When RbSc(SeO3)2 [P63mc] is calculated with revPBE+D3, the energy of formation is -1.71 eV per atom.
We ran r2SCAN meta-GGA on CoFeAlS4 [P4122] and found that its electron mass (in the ab plane) is 4.0 m_e and its electron mass (along c) is 9.8 m_e.
We ran r2SCAN+rVV10 on Sb2Se [Cmm2] and found that its electrons per atom (filled shells, Sb 5s) is 1.8, its band centre from the Fermi level (filled shells, Sb 5s) is -9.32 eV, its electrons per atom (filled shells, Sb 5p) is 3.0, its band centre from the Fermi level (filled shells, Sb 5p) is -3.77 eV, its electrons per atom (filled shells, Se 4p) is 4.4 and its band centre from the Fermi level (filled shells, Se 4p) is -3.32 eV.
We ran r2SCAN+U on Al2MoF9 [P-3m1] and found that its net moment is 0.00 μB per atom.
We ran r2SCAN+rVV10 on glassy Zr-La-Mg-Hf-O-N (cation ratio Zr:La:Mg:Hf = 34:31:24:11, N/(N+O) = 0.12) (remark: a learned potential made the glass; this method failed its lab check; its conductivities tend to be low) and found that its Allen-Feldman thermal conductivity at 300 K is 0.817 W/(m K) and its thermal diffusivity at 300 K is 0.351 mm²/s.
When Y2SiS [R-3m] is calculated with r2SCAN meta-GGA, the lowest optical phonon at the zone centre (negative if imaginary) is 130.9 cm⁻¹.
When EuFe2P2 [I4/mmm] is calculated with r2SCAN meta-GGA, the resistivity times mean free path along worst axis is 169 ×10⁻¹⁶ Ω m².
We ran r2SCAN with spin–orbit coupling on conduction electrons in Sr2CaIn2As4 [C2/m] (remark: The undoped crystal's own electrons and holes change the coefficient by 10 μV/K or more up to 10¹⁸ per cm³ at 600 K and up to 10¹⁹ at 900 K, and the second set's often at heavier doping and lower temperature too. Those values hang on the gap, and on giving electrons and holes the same relaxation time. r2SCAN usually makes a gap too narrow. HSE06 gives these bands a gap of 0.73 eV) and found that its highest power factor over relaxation time (with a coefficient of at least 100 microvolt per K, 300 K) is 4.7 ×10¹⁰ W/(m K² s).
When delta-yttrium(III) sulfide [P21/m] is calculated with r2SCAN meta-GGA, the bulk modulus is 71 GPa.
When LaCu2Sn3 [P6/mmm] (in the unit cell of LaCu2Ga3) is calculated with HSE06 hybrid DFT, the lowest optical phonon at the zone centre (negative if imaginary) is -76.61 cm⁻¹.
We ran r2SCAN meta-GGA on the (0 0 1) surface plane of Sc2ZnN [Cmcm] (13.3 Å thick layer) and found that its work function is 3.54 eV.
When NaPuCl6 [Fm-3m] is calculated with r2SCAN+rVV10, the volume is 36.5 Å³ per atom.
When ZnCr2Se4 [Fd-3m] is calculated with r2SCAN with spin–orbit coupling, the orbital moments (spins along a, Cr) is -0.004 μB and the orbital moments (spins along a, Se) is 0.002 μB.
We ran r2SCAN meta-GGA on Ho3GaO6 [Cmc21] (remark: signs depend on the cell's orientation) and found that its electrons' part of the Pockels coefficient (r33) is 0.43 pm/V, its electrons' part of the Pockels coefficient (r23) is -0.21 pm/V, its electrons' part of the Pockels coefficient (r51) is -0.26 pm/V, its electrons' part of the Pockels coefficient (r13) is -0.27 pm/V and its electrons' part of the Pockels coefficient (r42) is -0.20 pm/V.
We ran r2SCAN with spin–orbit coupling on conduction electrons in Ba2CuO2F [R-3m] and found that its Seebeck coefficient at 600 K (doping 1e+18 per cm³) is -722 μV/K, its Seebeck coefficient at 600 K (doping 1e+19 per cm³) is -524 μV/K, its Seebeck coefficient at 600 K (doping 1e+20 per cm³) is -327 μV/K and its Seebeck coefficient at 600 K (doping 1e+21 per cm³) is -145 μV/K.
We ran HSE06 hybrid DFT on KLuMo2O8 [Pbcn] and found that its computed least direct gap is 4.98 eV and its computed band gap with spin-orbit coupling is 4.97 eV.
We ran r2SCAN meta-GGA on ordered Mg2.5Zn0.5Ga2 [P4/mmm] and found that its interband ε2 (3 eV) is 13 and its interband ε2 (5 eV) is 1.7.
We ran the study of adsorption in HSE06+D4 (starting from r2SCAN's structures) on the (1 1 0) surface plane of CrSnSbO6 [P42nm] and found that its adsorption energy of CO by HSE06+D4 is -0.85 eV.
We ran r2SCAN+U and HSE06 on MnV(PO4)2F2 [P-1] and found that its static permittivity is 17.0.
When CrPb4 [Im-3m] is calculated with DFT-LDA (remark: not the ground state), the net moment is 0.63 μB per atom.
We ran SCAN on NaZn2GaO4 [I-42m] (-1% equibiaxial strain in (110)) and found that its computed smallest direct gap is 2.049 eV.
When beta-gallium(III) oxide (NSP calculation) is calculated with r2SCAN meta-GGA, the energy of formation is -2.09 eV per atom. Measurements on Ga2O3 (C2/m) find a formation enthalpy of -259.9 kcal/mol (298 K).
When CsPaSb2 [R-3m] is calculated with r2SCAN+rVV10, the energy above hull is 32 meV/atom, the cohesive energy is 3.91 eV/atom, the density is 6.41 g/cm³ and the formation energy with spin-orbit coupling is -0.636 eV/atom.
We ran r2SCAN with spin–orbit coupling on Y12Co6In [Im-3] and found that its orbital moments (spins along a, Y) is -0.004 μB and its orbital moments (spins along a, Co) is 0.047 μB.